Computed values

titanium nitride (TiN) by r2SCAN+rVV10 -> cell volume 75.36 Å³, number of atoms in the cell 8, volume per atom 9.420 Å³